Computed values

* Ta4NbV (C2/m): r²SCAN average Bader volume of Ta 18.6 Å³, average Bader volume of Nb 16.8 Å³, average Bader volume of V 13.2 Å³
* Sr3Lu4O9 (R3): r²SCAN shifted to the HSE06 gap ordinary-ray index of refraction at a wavelength of 589 nm 1.91, RI at 589 nm (along c) 1.93
* Ir2Ag5 (C2/m): PBEsol heat of formation 0.4 eV per atom
* Ti2Co3 (I4/mmm): r²SCAN on-site magnetic moment m_Ti -0.40 Bohr magnetons
* MgCdO2 (R-3m), fluorine atom occupying an oxygen lattice site (FO): HSE06 (1+/0) donor level above the valence band 2.92 eV, (1+/0) donor level below the conduction band 0.02 eV
* Ag3AsS4 (Pmn21): r²SCAN+rVV10 density 5.02 g cm⁻³, ΔE vs. competing phases 10 meV per atom, cohesive energy (E_coh) 3.24 eV per atom
* PtZn2Ga (P63/mmc): r²SCAN 400–700 nm absorption cross section per volume of a sphere in water in the small-particle limit 13 μm²/μm³, 700–1350 nm absorption cross section per volume of a sphere in water in the small-particle limit 7.2 μm²/μm³
* AlPS2TeSe (P1): PBEsol lowest zone-centre optic mode frequency (negative when imaginary) 61.80 cm-1, direction-averaged optical dielectric constant 7.558, n∞ (orientational average) 2.749
* TiMo2Al9 (Fmmm): LDA (remark: doubtful: it includes the strain energy of another functional's geometry) heat of formation -0.4 eV per atom
* Lu2Sn2O7 (Fd-3m), vacancy on the oxygen sublattice (VO), on the 48f position with (x, y, z) = (0.41, 0.12, 0.12): r²SCAN with HSE06 band edges (remark: further charges may be stable) ZPL for capture of a valence-band hole (initial charge state 0) 2.34 eV, lattice reorganization energy λ (h⁺ capture, initial q = 0) 1.14 eV, average phonon energy for hole capture in charge state 0 45 meV, lower limit of the Huang-Rhys parameter for hole capture at q = 0 25.6, classical nonradiative hole-trapping barrier (defect charge 0 before capture) 0.32 eV, peak emission energy Eem for hole capture at charge 0 (if radiative) 1.20 eV
* BiVO2(SeO3)2 (P21/c): PBEsol a-axis lattice constant 6.802 angstrom, length of lattice vector b 7.127 angstrom, cell parameter along the c axis 27.099 angstrom, unit-cell angle β 90.49 degrees
* Zr2TiGa2 (P4/mbm): r²SCAN heat of formation -0.6 eV per atom
* HfNbO4 (I41md): PBEsol heat of formation -3.0 eV per atom
* BaAuZnGa2 (I-4m2), (100) surface plane, film thickness 6.9 Å: PET-OMat-S (machine-learned potential) surface formation energy 0.6 J m⁻²
* TlBaMnCl5 (C2/c): r²SCAN+U+rVV10 shifted to the HSE06 gap refractive index at 589 nm at 7° to the c axis 1.72, refractive index at 589 nm nearly normal to the bc plane 1.75, index of refraction along b at a wavelength of 589 nm 1.78
* cubic LiBr (100)/kesterite Cu2ZnSnS4 (001) stack, lattice match 2: r²SCAN+rVV10 ideal work of separation (W_sep) 0.524 J m⁻², shortest interatomic distance across the interface 2.57 angstrom, interface dipole potential -0.855 eV
* Na3BeAlSi2O8 (P21212), electron transport: HSE06 + SOC (PF/τ)_max (300 K) 2.9 ×10¹⁰ W/(m K² s), (PF/τ)_max (600 K) 8.2 ×10¹⁰ W/(m K² s), (PF/τ)_max (900 K) 15 ×10¹⁰ W/(m K² s)
* Ca2GeO4 (Fddd): r²SCAN phonon free energy Fph(50 K) 65 meV per atom, phonon free energy Fph(100 K) 64 meV per atom, phonon free energy Fph(200 K) 55 meV per atom, phonon free energy Fph(298 K) 38 meV per atom, phonon free energy Fph(600 K) -49 meV per atom, phonon free energy Fph(1000 K) -220 meV per atom
* Ba7Al4Sb9 (Pmmn): r²SCAN+rVV10 V/N 35 Å3/atom
* Ba3Pd2Ga2 (Immm): r²SCAN unscreened intraband plasma energy 2.73 eV, smallest eigenvalue of the unscreened plasma frequency tensor 1.94 eV, lowest plasmon excitation energy 7.07 eV, plasmonic FOM (−Re ε/Im ε) at 633 nm 0.18, solar absorptance of an opaque sample 46 %, fraction of daylight transmitted by a 10-nm-thick film 33 %
* InBi, (010) film, about 8 Å thick (on the ordered crystal's own axes), with Tl for the outermost In: TASK (remark: doubtful: the run may have ended in a false, metastable or unconverged electronic or spin state) mean density of states in a window of roughly ±0.2 eV centred on EF 0.605 states/eV per atom
* Ca2MoN3 (P-1): r²SCAN valence-band separation Ev1 − Ev2 1.47 eV
* Sc4RhTe (Pnma): r²SCAN+rVV10 shear elastic modulus 40 GPa, E-modulus 103 GPa
* cubic SrHfO3 (Pm-3m), (210) surface: r²SCAN surface formation energy 1.5 J m⁻²
* SrCaSnN (Cmcm), (001) surface, ending in SrCaSnN over SrCaSnN: r²SCAN surface formation energy 0.6 J m⁻²
* Ca2Zn5O7 (R3m): PET-MAD-S 1.6 (machine-learned potential) V/N 13 Å3/atom
* Pm-3m NdZn(110) on Cm ScAl3N4(010) [wurtzite (11-20)]: r²SCAN+rVV10 (remark: this method failed a lab check: work of separation) ideal work of separation (W_sep) 1.62 J m⁻²
* Ca3Pd3Al8 (C2/m): r²SCAN unscreened intraband plasma energy 3.42 eV, smallest eigenvalue of the unscreened plasma frequency tensor 2.25 eV, lowest plasmon excitation energy 14.11 eV, plasmonic FOM (−Re ε/Im ε) at 633 nm 0.25, solar absorptance of an opaque sample 38 %, fraction of daylight transmitted by a 10-nm-thick film 22 %
* LaGa2 (P6/mmm): r²SCAN colour parameter L* 72, CIE a* 2, yellowness (b*) -4, CIE 1976 a,b chroma 4
* Cu2ZnTiS4 (P-42m): HSE06 magnetic moment per atom 0.0 μ_B/atom
* Sr2PdIn2Sn4 (I4/mmm): rev-vdW-DF2 mean density of states in a window of roughly ±0.4 eV centred on EF 0.502 states/eV per atom
* Ti4NbPt5 (P4/mmm): r²SCAN DOS(EF) 0.60 per eV per atom